HfSiC2 in P3m1 was studied in MACE-MPA-0 (machine-learned potential), where its unit cell volume (16 atoms) equals 213.2 Å³. Within r²SCAN+D4, As2O3 in #43 is found to have a unit cell volume of 670.4 Å³, a number of atoms in the cell of 40 and a volume per atom of 16.76 Å³. Within rev-vdW-DF2, NbGe2Sb in #156 is found to have a unit cell volume of 295.2 Å³, a number of formula units Z of 3 and a volume per atom of 24.60 Å³. Within r2SCAN meta-GGA, NiPd3Cu4 in #123 is found to have a unit cell volume of 101.4 Å³ and a number of atoms in the cell of 8. Within r2SCAN meta-GGA, Y6Fe3Ni in #8 is found to have a unit cell volume (20 atoms) of 478.6 Å³. Within SevenNet-l3i5 (machine-learned potential), C7Si5 in P3m1 is found to have a unit cell volume of 115.4 Å³ and a number of formula units Z of 1. Ca3GeO in #74 was studied in r2SCAN meta-GGA, where its unit cell volume (20 atoms) equals 417.1 Å³. MgSiPAs in #160 was studied in PET-MAD-S 1.6 (machine-learned potential), where its unit cell volume (hexagonal axes, Z = 3) equals 271.0 Å³. Li2CrF6 in #136 was studied in GGA-PBEsol, where its unit cell volume equals 185.3 Å³ and its number of atoms in the cell equals 18. La4SbSe3 in #47 was studied in PET-MAD-S 1.6 (machine-learned potential), where its unit cell volume equals 239.7 Å³ and its number of atoms in the cell equals 8. Within r2SCAN meta-GGA, V12CoGa3 in #47 is found to have a unit cell volume of 210.4 Å³ and a number of atoms in the cell of 16. Within r2SCAN meta-GGA, Zr3Pt3Al2 in #193 is found to have a unit cell volume (16 atoms) of 287.7 Å³ and a volume per atom of 17.98 Å³. Within GGA-PBEsol, Na2FeO3 in #36 is found to have a unit cell volume of 335.5 Å³ and a number of atoms in the cell of 24. TiTaCN in #160 was studied in GGA-PBEsol, where its unit cell volume (hexagonal axes) equals 122.7 Å³, its number of formula units Z equals 3 and its volume per atom equals 10.23 Å³. SrCaCoMoO6 in #85 was studied in SevenNet-l3i5 (machine-learned potential), where its unit cell volume (20 atoms) equals 248.8 Å³ and its volume per atom equals 12.44 Å³. PbSiGe6 in #82 was studied in GGA-PBEsol, where its unit cell volume (16 atoms) equals 388.4 Å³. Within r²SCAN+SOC, L21 HfCu2Al is found to have a unit cell volume of 233.5 Å³ and a number of atoms in the cell of 16. Within optB88-vdW, BaAg2SnS4 in #23 is found to have a unit cell volume (Z = 2) of 406.2 Å³. Within GGA-PBEsol, ScWF6 in #225 is found to have a unit cell volume of 524.9 Å³ and a number of formula units Z of 4. Within PBEsol+D3(BJ), AgInSTe in #24 is found to have a unit cell volume (16 atoms) of 437.9 Å³. Within GGA-PBE, K3FeO4 in I-42m is found to have a unit cell volume (Z = 2) of 310.9 Å³. Within r²SCAN+rVV10, LiMnI3 in R-3 is found to have a unit cell volume (hexagonal axes, 30 atoms) of 921.6 Å³. ordered Cu2Sn0.5Si0.5SeTe2 in #8 was studied in PET-OMAD-S (machine-learned potential), where its unit cell volume (24 atoms) equals 599.5 Å³. Ta3Zr3GaBi2 in #189 was studied in MACE-MPA-0 (machine-learned potential), where its unit cell volume equals 187.0 Å³ and its number of atoms in the cell equals 9. CeCo2AsN in #63 was studied in r2SCAN meta-GGA, where its unit cell volume equals 274.6 Å³, its number of atoms in the cell equals 20 and its volume per atom equals 13.73 Å³. Within SevenNet-l3i5 (machine-learned potential), Y2HfNiCu2Al3 in #38 is found to have a unit cell volume (18 atoms) of 320.4 Å³. Sr2HfZr2O8 in #12 was studied in HSE06 hybrid DFT, where its unit cell volume equals 397.2 Å³ and its number of atoms in the cell equals 26. Within GGA-PBEsol, BaSrMgH6 in #156 is found to have a unit cell volume of 114.4 Å³ and a number of atoms in the cell of 9. Within r2SCAN meta-GGA, U3CS2 in P-3m1 is found to have a unit cell volume of 117.7 Å³ and a number of formula units Z of 1. Within DFT-LDA, Ta2W2Cu in #139 is found to have a unit cell volume (Z = 2) of 153.6 Å³ and a volume per atom of 15.36 Å³. TiVCo6N2 in #225 was studied in GGA-PBEsol, where its unit cell volume equals 409.6 Å³, its number of formula units Z equals 4 and its volume per atom equals 10.24 Å³. Within GGA-PBEsol, WNi2Cu in P4/mmm is found to have a unit cell volume of 47.73 Å³, a number of formula units Z of 1 and a volume per atom of 11.93 Å³.